formula	symmetry	case	method	RPBE ΔE$_{ads}$(*C) [eV]
beta-ZrSi	Cmcm	(010) surface	RPBE	2.24